First-principles data

formula & space group & case & method & remark & result \\
\hline
monoclinic Al3InN4 & Cm & - & r²SCAN & - & dimensionless Fröhlich hole–LO-phonon coupling strength 1.7; electron polaron coupling constant α 0.59 \\
rhombohedral Fe17Ce2N3 & R-3m & - & r²SCAN & - & atomic volume 12.7 Å^3/atom \\
orthorhombic AlCuBa & Pnma & - & r²SCAN & - & formation energy per atom -0.11 eV per atom \\
Cu7P & Fm-3m & - & HSE & - & near-Fermi-level density of states (DOS, window half-width ≈ 0.2 eV) 0.189 states/eV per atom \\
triclinic C12H11N3OS & P-1 & - & r²SCAN+rVV10 & - & elastic constant C45 -0.6 GPa; elastic constant C46 -2.2 GPa; elastic constant C56 -2.0 GPa \\
tetragonal AlGaIr4Ni2 & P4/mmm & - & HSE & doubtful & atomic volume 13.2 Å^3/atom \\
Ag2F(10-10)/Hf2S(0001) interface & - & - & r²SCAN+rVV10 & - & W_sep 4.09 J m-2; minimum interfacial distance 2.11 angstrom; contact potential difference Φ(Ag2F) − Φ(Hf2S) 0.506 eV \\
Te33.33O66.67 glass (at.%) & - & Cl_i center, mean over sites, Fermi level at the valence band's top, against Cl2 molecules & HSE & this method failed its lab check; a learned potential made the glass; the carrier often lies away from the defect & formation energy E^f[X^q] at q = +1 -0.98 eV \\
monoclinic C15H15BrO3 & P21 & - & r²SCAN+rVV10 shifted to the HSE06 gap & - & refractive index at 589 nm in a direction 26° from the a axis 1.63; b-axis refractive index at 589 nm 1.74; refractive index at 589 nm at 14° to the c axis 1.88 \\
triclinic IrP3O9 & P-1 & N_O center, site 2i at 0.48 0.17 0.23 & r²SCAN with HSE06 band edges & further charges may be stable & (0/−) thermodynamic transition level above the valence band edge 1.61 eV; (0/−) thermodynamic transition level below the conduction band edge 2.63 eV \\
tetragonal Zn2OSe(101) surface & I-42d & - & r²SCAN & - & surface energy σ 0.65 J m-2 \\
rhombohedral HgK2GeCl6 & R3 & - & r²SCAN+rVV10 & - & n-type DOS effective mass 0.78 m_0; effective density of states for electrons at T = 300 K 1.7e+19 per cm³; CB1–CB2 separation 3.06 eV; hole effective mass 0.67 m_0; hole density-of-states effective mass 2.5 m_0; valence band effective density of states N_v at 300 K 1e+20 per cm³ \\
LuTa3O9 & P21/m & - & r²SCAN shifted to the HSE06 gap & - & static refractive index n(0) 2.14; high-frequency dielectric constant ε_∞ 4.58; n(589 nm) 2.19; long-wavelength Δn 0.066; optical anisotropy Δn (589 nm) 0.077; Abbe no. 31 \\
CsCl-type PdMg & Pm-3m & - & r²SCAN & - & phonon free energy F_ph(50 K) 33 meV per atom; phonon free energy F_ph(100 K) 30 meV per atom; phonon free energy F_ph(200 K) 11 meV per atom; phonon free energy F_ph(298 K) -17 meV per atom; phonon free energy F_ph(600 K) -148 meV per atom; phonon free energy F_ph(1000 K) -380 meV per atom \\
triclinic Sn2AcTlCl8 & P-1 & - & r²SCAN+rVV10 & - & V_zz(Tl) -8.99 ×10²¹ V/m²; η_Q(Tl) 0.33; V_zz(Ac) -26.6 ×10²¹ V/m²; η_Q(Ac) 0.81; V_zz(Sn) -16.1 ×10²¹ V/m²; η_Q(Sn) 0.07 \\
KYBeF6 & P21/m & - & r²SCAN & - & isochoric specific heat capacity (298 K) 0.722 J/(g K) \\
trigonal V2BaSiO8 & P-3 & at 600 K & r²SCAN & - & lattice thermal conductivity κ_L in the a direction 2.2 W/(m K); lattice contribution to the b-axis thermal conductivity 2.2 W/(m K); LTC along the c-axis 1.1 W/(m K) \\
cubic GaScF6 & Fm-3m & - & GGA-PBEsol & - & atomic volume 14.8 Å^3/atom \\
orthorhombic Ge3NbO8 & Cmmm & - & HSE & - & calculated VBM–CBM gap 0.00 eV \\
Ca3BCNCl2 & Pnma & - & r²SCAN & - & electron band mass 0.70 m_0 \\
orthorhombic Na3B3O7H2 & Pnma & - & r²SCAN & without LO-TO splitting & highest phonon wavenumber at q = 0 (without LO–TO splitting) 3396 1/cm \\
orthorhombic Zn2SrO3 & Immm & - & PBEsol, with HSE06's band energies & - & acoustic-mode share of the resistance to electron transport, to the nearest 5 percent 0.00 %; electron momentum relaxation time 23 fs; electron mobility along the highest-mobility axis (full matrix elements) 130 cm²/(V s); magnitude of the thermoelectric power α for electron doping of 10¹⁸ cm⁻³ within that model 300 μV/K; n-type density-of-states effective mass from HSE06 bands 0.31 m_0; momentum scattering time of holes 9 fs \\
monoclinic MoTa4Se10 & Cm & - & r²SCAN+rVV10 & - & electronic density of states at the Fermi level N(E_F) 0.20 per eV per atom \\
rhombohedral SnY2As & R-3m & - & r²SCAN+rVV10 & - & V_zz(Y) -0.63 ×10²¹ V/m²; η_Q(Y) 0.00; V_zz(Sn) -26.8 ×10²¹ V/m²; η_Q(Sn) 0.00; V_zz(As) -0.11 ×10²¹ V/m²; η_Q(As) 0.00 \\
V3Cu & Cmmm & - & r²SCAN & - & elastic constant C44 62.9 GPa; elastic constant C55 88.0 GPa; elastic constant C66 37.0 GPa \\
Ac4Bi2N2S & C2/m & - & r²SCAN+rVV10 & - & formation energy per atom -1.53 eV per atom \\
t-HfO2(100) covered by Pt2Si(101) & - & - & r²SCAN+rVV10 with HSE06 band edges & this method failed a lab check: a barrier's change between two metals on one substrate & φ_Bn 3.34 eV; φ_Bp 2.96 eV \\
monoclinic VMnSe3 & P21/m & +2.25% biaxial strain in the (001) plane & TM & - & total magnetic moment per atom 0.00 μB per atom \\
Na2GeClBr3 & Immm & - & r²SCAN & - & minimum optical phonon frequency ω_min at the Γ point (imaginary modes negative) -85.51 1/cm \\
CaTaAsO6 & Pna21 & - & TASK & - & excess of the minimum direct energy gap over E_g (DFT, TASK functional) 0.12 eV \\
CaCdI4 & C2/m & - & r²SCAN+rVV10 shifted to the HSE06 gap & - & optical absorption edge at 1 μm⁻¹ (direct transitions only) 3.45 eV; calculated onset energy in excess of the band gap E_g 0.13 eV; optical absorption edge at 10 μm⁻¹ (direct transitions only) 4.07 eV; 589 nm absorption coefficient due to k-conserving transitions 0.00 per μm; ideal PCE at 0.5 μm absorber thickness (direct transitions only) 1.6 % \\
orthorhombic BiIn5Ca6 & Cmmm & - & r²SCAN & metallic, and in good metals electrons carry most of the heat & bulk-to-shear modulus ratio 1.73; longitudinal speed of sound 3.65 km/s; v_t 2.08 km/s; mean acoustic wave velocity 2.31 km/s; T_D 225 K; minimum lattice thermal conductivity κ_min 0.46 W/(m K) \\